When Zr2N (space group P42/mnm) is calculated with r2SCAN, the ħω_p,a is 3.2 eV and the plasma frequency ωp along c is 5.2 eV.

When As2CaRu2 (space group No. 139) is calculated with r2SCAN, the intraband plasma frequency Ωp is 3.8 eV, the root-mean-square Fermi velocity is 0.61 ×10⁶ m/s, the ω_log is 15 meV, the coupling-weighted RMS phonon energy is 19 meV, the EPC constant λ × second moment of the phonon energy ⟨ω²⟩ is 96 meV² and the energy below which phonons contribute 50% of the EPC constant λ is 15 meV.

When AlCuYb (space group No. 189) is calculated with r2SCAN, the intraband plasma frequency Ωp is 3.6 eV, the root-mean-square Fermi velocity is 0.30 ×10⁶ m/s, the spin-summed density of states at the Fermi energy is 0.98 per eV per atom, the electron–phonon mass-enhancement parameter λ is 0.24, the transport EPC parameter is 0.25 and the phonon energy at 50% of the integrated transport EPC strength λtr is 16 meV.

When InOSc3 (space group No. 221) is calculated with r2SCAN, the intraband plasma frequency Ωp is 3.4 eV, the root-mean-square Fermi velocity is 0.35 ×10⁶ m/s, the spin-summed density of states at the Fermi energy is 0.66 per eV per atom, the electron–phonon mass-enhancement parameter λ is 0.35, the transport EPC parameter is 0.37 and the phonon energy at 50% of the integrated transport EPC strength λtr is 27 meV.

When Ta4GaC3 (space group P63/mmc) is calculated with r2SCAN, the intraband plasma frequency Ωp is 4.0 eV, the root-mean-square Fermi velocity is 0.52 ×10⁶ m/s, the spin-summed density of states at the Fermi energy is 0.28 per eV per atom, the electron–phonon mass-enhancement parameter λ is 0.48, the transport EPC parameter is 0.50 and the phonon energy at 50% of the integrated transport EPC strength λtr is 18 meV.

We ran r2SCAN on WRu3 (space group P63/mmc) and found that its ħω_p,a is 5.0 eV and its plasma frequency ωp along c is 6.8 eV.

We ran PBEsol + spin-orbit coupling on P2W (space group No. 36) and found that its ħω_p,a is 2.3 eV, its Drude plasma frequency along b is 1.9 eV and its plasma frequency ωp along c is 2.5 eV.

When Ag3SnTe4 (space group No. 121) is calculated with PBEsol + spin-orbit coupling, the intraband plasma frequency Ωp is 2.5 eV, the root-mean-square Fermi velocity is 0.38 ×10⁶ m/s, the spin-summed density of states at the Fermi energy is 0.54 per eV per atom, the electron–phonon mass-enhancement parameter λ is 0.36, the transport EPC parameter is 0.35 and the phonon energy at 50% of the integrated transport EPC strength λtr is 4.7 meV.